First-principles data

With DFT (r2SCAN), we obtain for FePtNi6 (space group Pmm2) (remark: another spin order may be lower) a total magnetic moment of 7.73 μB per formula unit.